Simulation summary

formula & symmetry & system & functional & result \\
\hline
cubic perovskite LiEuH3 & - & Mössbauer signal from 151Eu nuclei & r2SCAN & isomer shift against EuF3 (Eu) -11.8 mm/s; quadrupole coupling (Eu) 0.00 mm/s \\
tetragonal EuCu4P3 & P4/mmm & Mössbauer signal from 151Eu nuclei & r2SCAN & isomer shift against EuF3 (Eu) -9.0 mm/s; quadrupole coupling (Eu) 1.05 mm/s; field gradient Vzz (Eu) 0.84 ×10²¹ V/m²; field gradient's asymmetry (Eu) 0.00 \\